A neutral H interstitial in V3Co13 (space group Amm2) (32-atom cell, V-rich) was studied in WC (remark: doubtful: it includes the strain energy of another functional's geometry), where its energy of formation equals -0.26 eV.
Within r2SCAN, BaRh2Zn (space group Pmmn) is found to have a Ba-site V$_{zz}$ of -15.1 ×10²¹ V/m², a quadrupole asymmetry parameter for barium of 0.31, a magnitude of the Ba quadrupole coupling constant of 86.3 MHz, a Ba NQR frequency ν$_{NQR}$ (highest line) of 43.8 MHz, a Rh-site V$_{zz}$ of 1.69 ×10²¹ V/m² and a quadrupole asymmetry parameter for rhodium of 0.35.
Within r2SCAN, a (100)-oriented Y$_2$Sc$_3$Rh$_2$ surface (space group C2/m, no. 12) (terminated by Sc over YRh) is found to have a vacuum work function of 3.15 eV.
Within r2SCAN, the 155Gd Mössbauer resonance in GdCuOS (space group P4/nmm, no. 129) is found to have an isomer shift δ at the Gd site referred to a source embedded in SmPd$_3$ of 0.51 mm/s, a Gd Mössbauer quadrupole coupling constant e²qQ of 5.24 mm/s, a Gd-site V$_{zz}$ of 11.9 ×10²¹ V/m² and a quadrupole asymmetry parameter for gadolinium of 0.00.
The Se 3d core level of In2Se3 (space group P-3m1) (reference: 2H-NbSe2, in space group 194) was studied in r2SCAN, where its E$_B$ referred to the valence-band maximum (VBM) equals 52.84 eV, its core-level shift equals -0.26 eV, its initial-state shift equals -0.60 eV and its final-state part of the XPS binding energy shift equals 0.35 eV.
Within MACE-MPA-0 (machine-learned potential), Mn$_2$Fe$_2$PdPt (space group P2/m, no. 10) (in the Mn$_2$Fe$_2$PdNi lattice) is found to have a frequency of the lowest Γ-point optical mode (negative values denote imaginary frequencies) of 87.08 1/cm.
Within PET-OMat-S (machine-learned potential), MoAu$_3$ (space group Pmmn, no. 59) is found to have an average volume per atom of 17.3 Å^3/atom.
In$_2$SeS (space group R3m, no. 160) (in the Y$_2$SeS lattice) was studied in optB88-vdW, where its DOS near E$_F$ (about ±0.2 eV) equals 0.207 states/eV per atom and its mean Fermi velocity ⟨v$_F$⟩ equals 5.191 10⁵ m/s.